Calculated properties

δ′-NbN(10-10) surface, outermost layer Nb, subsurface 2 N by r²SCAN => tensile surface stress averaged over directions 3.2 N/m
Magnéli phase V4O7(214) surface, outermost layer 1.5 O (out of 2 O), subsurface 0.5 O (out of 2 O) and V4O3 by r²SCAN => tensile surface stress averaged over directions 0.2 N/m
U2Co2In(110) surface in No. 127, outermost layer a half-occupied layer of In, subsurface U by r²SCAN => tensile surface stress averaged over directions 1.9 N/m
Sc3GeS2(103) surface in No. 71, outermost layer Sc3GeS2, subsurface Sc3GeS2 by r²SCAN => tensile surface stress averaged over directions 1.6 N/m
Sr2AlGeP(10-1) surface in No. 11, outermost layer Ge, subsurface Sr by r²SCAN+rVV10 => tensile surface stress averaged over directions -1.1 N/m
ZrGeSb(101) surface in No. 129, outermost layer Sb, subsurface Ge by r²SCAN => tensile surface stress averaged over directions 1.2 N/m
AgCrP2S6(010) surface in No. 13, outermost layer Ag, subsurface 2 S by r²SCAN+rVV10 => tensile surface stress averaged over directions 0.2 N/m
Ba6Bi3O in Cmc21, (010) surface, ending in 2 Ba over Ba by r²SCAN+rVV10 => tensile surface stress averaged over directions 0.0 N/m
MgHg3S4 in P-43m, (100) surface, ending in half a plane of Hg over 2 S by r²SCAN+rVV10 => tensile surface stress averaged over directions 0.1 N/m
Sc4Bi3Te in Cmmm, (110) surface, ending in half a plane of BiTe over 2 Sc by r²SCAN+rVV10 => tensile surface stress averaged over directions -0.2 N/m
Pd2Be(101) surface in No. 139, outermost layer Pd, subsurface Be by r²SCAN => tensile surface stress averaged over directions 1.5 N/m
Ca2Pd2In(110) surface in No. 15, outermost layer a half-occupied layer of Ca, subsurface Pd by r²SCAN => tensile surface stress averaged over directions 0.8 N/m
Pt2In3(10-10) surface in No. 164, outermost layer a half-occupied layer of In, subsurface PtIn by r²SCAN => tensile surface stress averaged over directions 1.3 N/m
Ba2LaInSe4(111) surface in No. 10, outermost layer Se, subsurface Ba2LaInSe2 by r²SCAN+rVV10 => tensile surface stress averaged over directions 0.5 N/m
LaPt2B(10-10) surface in No. 180, outermost layer a half-occupied layer of LaB, subsurface 2 Pt by r²SCAN => tensile surface stress averaged over directions 1.1 N/m
LaCoO3 in Pnma, (121) surface, ending in 4 O over O by r²SCAN => tensile surface stress averaged over directions 1.0 N/m
Y4PTe3 in Cmmm, (201) surface, ending in Y over Y2PTe3 by r²SCAN+rVV10 => tensile surface stress averaged over directions 1.6 N/m
Sc2AlSi2(110) surface in No. 127, outermost layer a half-occupied layer of Al, subsurface Sc by r²SCAN => tensile surface stress averaged over directions 0.7 N/m
CoSn2O5 in Cmcm, (100) surface, ending in CoSn2O5 over CoSn2O5 by r²SCAN+U => tensile surface stress averaged over directions 1.7 N/m
C16H15CdClN2O2S(010) surface in No. 2, outermost layer H, subsurface H (out of CH), C (out of CH), H, 3 H, H and 3 C by r²SCAN+rVV10 => tensile surface stress averaged over directions 0.0 N/m
Ba2CaRuO6(110) surface in No. 225, outermost layer 2 O, subsurface Ba2CaRuO2 by r²SCAN => tensile surface stress averaged over directions 0.1 N/m
CaMg5Se6(11-1) surface in No. 12, outermost layer Se, subsurface 2 Mg by r²SCAN => tensile surface stress averaged over directions -0.1 N/m
Y3RuPd2(100) surface in No. 123, outermost layer a half-occupied layer of Y, subsurface RuPd2 by r²SCAN => tensile surface stress averaged over directions 1.0 N/m
PbLa3I3(211) surface in No. 214, outermost layer I (out of PbLa3I3), subsurface a half-occupied layer of La4I4, PbLa3I2 (out of PbLa3I3) and Pb2La2I2 by r²SCAN+rVV10 => tensile surface stress averaged over directions 0.1 N/m